First-principles data

- Zn2Ga5Al2 in P-1: r²SCAN states at the Fermi level 0.34 per eV per atom
- weberite Sr2Sb2O7, start: HSE06: G0W0@HSE06 with spin-orbit coupling theoretical band gap 4.52 eV [observed: band gap = 4.0 eV (weberite)]
- HfTi2N3 in C2/m: PET-OMat-S (machine-learned potential) (remark: without LO-TO splitting) highest zone-center phonon 599 cm-1
- Sr2Pd3Bi2 in C2/m, #12: r2SCAN+rVV10 colour CIELAB (L*) 74, colour CIELAB (a*) -1, colour CIELAB (b*) 4, colour CIELAB (C*) 4
- Ag5BiSe4 in Immm: HSE06+SOC undoped conductivity over relaxation time (c, 300 K) 2.3e-05 ×10¹⁸ per Ω m s, undoped conductivity over relaxation time (c, 600 K) 0.0060 ×10¹⁸ per Ω m s, undoped conductivity over relaxation time (c, 900 K) 0.079 ×10¹⁸ per Ω m s
- CuAgCl2 in P-4m2: LDA+U theoretical band gap 0.88 eV
- Ta2WB2 in P4/mbm, (100) surface, 12.1 Å film: r2SCAN+SOC work function 4.30 eV
- GaSF, Sn-for-Ga substitution in a sheet, substitution level 1/12: HSE06 (remark: doubtful) electron affinity 5.65 eV
- CoPuF5 in C2/c, #15: r2SCAN+U energy above hull 98 meV/atom, density 5.94 g/cm³, formation energy with spin-orbit coupling -3.298 eV/atom
- Ba2Pd4ZnSb3 in P-4m2, #115: r²SCAN formation energy -0.83 eV/atom
- zinc-blende ZnS in F-43m, #216, XPS Zn 2p3/2 signal: HSE06 binding energy from the valence band top 1017.89 eV
- Sc2GaAl2 in Amm2, #38: r²SCAN unscreened plasma energy of free electrons 3.64 eV, least unscreened plasma energy over polarisations 2.89 eV, lowest plasmon 14.79 eV, sunlight absorbed by an opaque piece 45 %, daylight through a 10 nm film 23 %, width of hyperbolic range 0.00 eV
- Sc3Zr2Co2 in C2/m, at 8 GPa: MACE-MPA-0 (machine-learned potential) volume 17.9 Å³/atom
- ordered Sr0.5Ca1.5Ge in Pmc21, #26: r²SCAN hole mass (along c) 0.25 m_e, hole mass (along a) 2.0 m_e, hole mass (along b) 3.5 m_e
- 2H-WSe2 in P63/mmc, #194, Ti-for-W substitution: r²SCAN transition level above valence band (0/-1) 0.12 eV, transition level above valence band (-1/-2) 0.51 eV
- BaEu2ZnO5 in Pnma, 151Eu Mössbauer spectrum: r²SCAN mean isomer shift against EuF3 1.6 mm/s
- YZn11Al in C2/m, #12: r²SCAN absorption of a small sphere in water (400 to 700 nm) 7.3 μm²/μm³, absorption of a small sphere in water (700 to 1350 nm) 3.2 μm²/μm³
- ordered MgSn0.5Ge0.5O3 in C2/m, #12: r²SCAN lowest optical phonon at the zone centre (negative if imaginary) 80.21 cm⁻¹, mean electronic relative permittivity 3.734, long-wavelength refractive index (mean over directions) 1.932
- iridium oxide (110) contact on tin dioxide (100): r2SCAN+rVV10 with HSE06 band edges (remark: this method failed a lab check: a barrier's change between two metals on one substrate) electron barrier 0.359 eV, hole barrier 2.49 eV
- Y5PdTe4 in I4/m: r2SCAN+rVV10 elastic constant (C16) 11.4 GPa
- Ta8Pd in I4/mmm, #139: EAM (force field) elastic constant C44 82.11 GPa, Poisson's ratio (Hill average) 0.345, longitudinal speed of sound in a polycrystal 4.091 km/s, transverse speed of sound in a polycrystal 1.989 km/s, elastic Debye temperature 254.1 K
- La2Fe2Sn2C in C2/m, #12: r²SCAN field gradient Vzz (La) -5.62 ×10²¹ V/m², field gradient's asymmetry (La) 0.09, quadrupole coupling size (La) 28.0 MHz, highest NQR line (La) 5.99 MHz, field gradient Vzz (Fe) -5.79 ×10²¹ V/m², field gradient's asymmetry (Fe) 0.45
- Nb14RhGa in Cmmm: r²SCAN unscreened plasma energy of free electrons 4.58 eV, least unscreened plasma energy over polarisations 3.77 eV, lowest plasmon 11.75 eV, plasmonic quality −ε1/ε2 at 633 nm 0.37, sunlight absorbed by an opaque piece 31 %, daylight through a 10 nm film 18 %
- As2O3 in P63mc, #186: r²SCAN electron effective mass 0.66 m_e
- Cu3Al2Te6 in R3, #146: r²SCAN density of states within about 0.4 eV of the Fermi level 0.502 states/eV per atom
- Pb0.733La0.267Se in Fm-3m, random alloy: r2SCAN+rVV10 (remark: The cell didn't keep the structure that is given, since its atoms moved up to 0.9 Å from their sites and it was strained by 5%, so its values are those of a distorted form) volume 30.0 Å³/atom
- AcScTeO6 in P312: r²SCAN lowest optical phonon at the zone centre (negative if imaginary) 94.02 cm⁻¹
- BaNiSi in P213: r²SCAN states at the Fermi level 0.23 per eV per atom
- ordered Hf0.5Ti1.5N in Amm2, #38: r²SCAN lowest optical phonon at the zone centre (negative if imaginary) 64.73 cm⁻¹
- TiV2Mn in Immm, #71: r²SCAN shear modulus 47.9 GPa, Young's modulus 133 GPa, Poisson ratio 0.38, density 6.45 g/cm³, hydrostatic bulk modulus 190 GPa, universal anisotropy index 6.8
- Ca5AgZn4 in P4/mmm, #123: r²SCAN plasma frequency 5.64 eV, rms Fermi velocity 6.89 ×10⁵ m/s, resistivity times mean free path 11.6 ×10⁻¹⁶ Ω m², lowest plasma frequency 5.42 eV, highest plasma frequency 5.75 eV, resistivity times mean free path along best axis 11.0 ×10⁻¹⁶ Ω m²
- La3Pd7Ga2 in I4/mmm: r²SCAN colour CIELAB (L*) 74, colour CIELAB (a*) 0.00, colour CIELAB (b*) 1, colour CIELAB (C*) 1